First-principles data

r2SCAN run on Sr2MgAg3Zn4 (space group P-4m2) finished: resistivity–mean free path product along the worst axis = 20.1 ×10⁻¹⁶ Ω m²
PBEsol run on HgAsP (space group R3m) finished: cell volume per atom = 23.8 Å³/atom
r²SCAN+U run on BaMn6O12 (space group C2/m) finished: average Bader charge of Ba = 1.69 e, average Bader charge of Mn = 1.96 e, average Bader charge of O = -1.12 e
r²SCAN+DMFT at 600 K with a fixed double counting run on Tm4Mn4Sn7 (space group I4/mmm, No. 139) (remark: 4f levels left out; 4f moments left out) finished: share of the density of states projected onto magnetic ions at the poorer gap edge in dynamical mean-field theory (0 if there is no gap or a wide band sets it) = 0.00 %, DMFT average long-lived local moment per Mn atom = 3.22 Bohr magnetons
r2SCAN run on Hf4MoC3N2 (space group R-3m, No. 166) finished: width of the energy range where the principal components of Re ε differ in sign = 0.00 eV, ⟨ε_2^inter⟩ (800–2500 nm) = 36
r2SCAN run on W7Re2B4C7 (space group Pmm2, No. 25) finished: average formation energy E_f for a vacancy set = 3.90 eV
r2SCAN run on Ca2Pt3Al4Ge (space group P-4m2, No. 115) finished: width of the energy range where the principal components of Re ε differ in sign = 0.00 eV, ⟨ε_2^inter⟩ (800–2500 nm) = 37
r2SCAN run on TiV2C2 (space group R-3m, No. 166), spin-orbit: if heavy finished: line resistivity at 8 nm linewidth and 300 K (square cross-section, r2SCAN with any spin-orbit coupling correction) = 40.1 μΩ-cm
r²SCAN with HSE06 band edges run on smithsonite (ZnCO3) (space group R-3c), Zn vacancy, in the growth that favours it most (remark: further charges may be stable) finished: formation energy (charge -1, Fermi level at VBM) = 4.85 eV, formation energy (charge -2, Fermi level at VBM) = 6.46 eV
r²SCAN+U run on Co2ScSnO6 (space group R3) finished: N_V (300 K) = 3e+20 cm^-3, splitting between the top valence band and the next same-spin band = 0.14 eV, magnitude of the VBM offset between spin channels = 0.10 eV
r2SCAN run on NASICON-type CuTi2(PO4)3, P 2p core electrons, reference: CoP, in space group 62 finished: core-level binding energy referenced to the VBM = 133.23 eV, ΔBE = 3.73 eV, initial-state component of the XPS chemical shift = 1.51 eV, screening correction to the initial-state core-level shift = 2.23 eV
r²SCAN+rVV10 run on MgCd2ZnTe4 (space group I-4) finished: magnitude of the Zn quadrupole coupling constant = 0.309 MHz, frequency of the uppermost Zn NQR line = 0.093 MHz, electric field gradient V_zz at Te = -10.7 ×10²¹ V/m², electric field gradient asymmetry η at the tellurium nucleus = 0.27
r2SCAN run on Fe3Rh4Zn (space group R-3m, No. 166) finished: bulk modulus B_0 = 212 GPa
r2SCAN run on ZrCu2Zn20 (space group Fd-3m, No. 227) finished: bulk modulus B_0 = 105 GPa
r2SCAN run on NbCoSi (space group Pnma), (001) surface, ending in Nb over Si finished: surface energy per unit area = 3.31 J m⁻²
PBEsol run on Hf3Si2 (space group P4/mbm), As substituting for Si, 1 in 12 finished: electronic density of states near the Fermi level (within about 0.4 eV) = 0.642 states/eV per atom
r2SCAN run on Ta2Co2AlSb (space group I-42d, No. 122), (101) surface plane, outermost layer TaSb, subsurface Co and TaAl, from the bulk band edges finished: conduction band minimum below the vacuum level = 3.58 eV
r2SCAN run on NbZn2Ga (space group P4/mmm, No. 123), neutral Nb_{Ga} center, 32-atom cell, μ_i = μ_i(pure element) finished: defect formation enthalpy ΔH_f = 1.75 eV
r²SCAN+rVV10 run on Ba2ZnSbP (space group P2_1/m, No. 11), for T = 300 K finished: median mean free path of heat-carrying phonons = 17 nm, thermal-conductivity-weighted median phonon group velocity = 1.6 km s⁻¹, κ-weighted median phonon relaxation time = 10 ps
r²SCAN+U shifted to the HSE06 gap run on NaAlCrF6 (space group Imma, No. 74) finished: index of refraction along a at a wavelength of 589 nm = 1.39, b-axis refractive index at 589 nm = 1.42, index of refraction along c at a wavelength of 589 nm = 1.39
HSE06+D3 run on ScTaS4 (space group P2/m, No. 10), biaxial ε_∥ = +1.6%, (100) plane finished: longest Ta–neighbour distance in the first coordination sphere = 2.475 angstrom, strain perpendicular to the (100) plane = -0.572 %
HSE06 run on sulvanite-type Cu3NbTe4 finished: calculated smallest direct gap = 2.01 eV, calculated E_g^SOC = 1.41 eV
r2SCAN run on Ni12Sn3Bi (space group P4/mmm, No. 123) finished: perceptual lightness L* = 83, redness (a*) = 0.00, b* (CIELAB color) = 14, metric chroma C*_ab = 14
r2SCAN run on TbPS (space group Pnma, No. 62) finished: vibrational Helmholtz energy A_vib at 50 K = 39 meV per atom, vibrational Helmholtz energy A_vib at 100 K = 37 meV per atom, vibrational Helmholtz energy A_vib at 200 K = 21 meV per atom, vibrational Helmholtz energy A_vib at 298 K = -4 meV per atom, vibrational Helmholtz energy A_vib at 600 K = -122 meV per atom, vibrational Helmholtz energy A_vib at 1000 K = -337 meV per atom
r²SCAN with HSE06 band edges run on tetragonal ErPO4, Zr_{Er} center, optimal growth conditions for forming the defect finished: defect formation energy at mid-gap = 0.24 eV
r²SCAN+rVV10 run on 1L-MoTe2 in contact with Pb(111) finished: ideal work of separation (unrelaxed) = 0.416 J m⁻², interlayer spacing at the contact = 3.46 angstrom, contact work function = 3.91 eV, vacuum level change (sheet-covered minus bare surface) = 0.292 eV
r²SCAN+rVV10 with HSE06 band edges run on P42/mnm TiO2(100) on Fm-3m HfO2(110), fit 3 finished: valence band offset (TiO2 relative to HfO2) = 0.229 eV, conduction band offset (TiO2 relative to HfO2) = -1.83 eV
vdW-DF3-opt2 run on B2 TiRu (space group Pm-3m, No. 221), shear strain of +2.25% between the [110] and [001] directions finished: electronic density of states near the Fermi level (within about 0.2 eV) = 0.261 states/eV per atom, mean Fermi speed = 7.185 10⁵ m/s, elastic strain energy = 1.957 meV per atom, shear stress σ_s = 1.967 GPa
derived from diffusion Monte Carlo on cohesion (with LDA's fixed nodes) and from the RPA on formation and cohesion (on r²SCAN's orbitals) run on SiAs4S8 (space group F-43m, No. 216) finished: RPA underbinding in the cohesive energy = 0.07 eV per atom
AM05 run on VMoP2 (space group P-3m1, No. 164), (10-10) surface plane, 8.1 Å thick layer finished: electron work function = 4.57 eV
HSE06 run on BaZr0.5Si0.5(PO4)2 (space group C2/m, No. 12), random substitutional alloy finished: calculated E_g^SOC = 6.23 eV
DD-RSH-CAM run on Ga4Sb3As (space group P-43m), Mg on Ga's site finished: trap level E_t − E_v (0/-) = 0.02 eV, trap depth E_c − E_t (0/-) = 0.45 eV